Simulation summary

When GaSc3N4 (space group Imm2) is calculated with HSE, the conventional cell volume is 205.4 Å³ and the number of atoms in the cell is 16.
We ran r²SCAN on TmCuO3 (space group R3c, No. 161) and found that its volume of the unit cell (hexagonal axes, Z = 6) is 320.7 Å³.
When CdHg3S2Te2 (space group Cmm2, No. 35) is calculated with r²SCAN, the cell volume (16 atoms) is 488.4 Å³.
When MgZnSe2 (space group R-3m) is calculated with PET-MAD-S 1.6 (machine-learned potential), the volume of the conventional unit cell (hexagonal axes) is 236.9 Å³ and the number of formula units Z is 3.